DFT results

AgAuBi8 [C222] by r2SCAN -> unit cell volume (Z = 2) 604.4 Å³
rhombohedral Ag2 Cl6 Li1 Sb1 [No. 146] by r2SCAN -> cell volume (hexagonal axes) 713.6 Å³, number of atoms in the cell 30
orthorhombic C1 Cu1 K1 O3 [No. 64] by r2SCAN -> unit cell volume (48 atoms) 656.6 Å³, volume per atom 13.68 Å³
orthorhombic F4 Fe1 O4 V3 [No. 40] by PBE+U -> unit cell volume 556.3 Å³, number of atoms in the cell 48
cubic Al2 Pd1 Zn1 [No. 225] by revPBE -> volume of the unit cell 245.2 Å³, number of formula units Z 4
CaPb3Te4 [Pm-3m] by PBEsol -> unit-cell volume 264.4 Å³, number of formula units Z 1, volume per atom 33.05 Å³
rutile-type cupric fluoride [No. 136] by PBEsol (remark: doubtful: it relaxed to a cell whose proportions differ from the given one's by over 8%) -> unit-cell volume 67.16 Å³, number of formula units Z 2
orthorhombic Sb1 Sr1 [No. 71] by PET-OMat-S (machine-learned potential) -> unit cell volume 319.9 Å³, number of formula units Z 4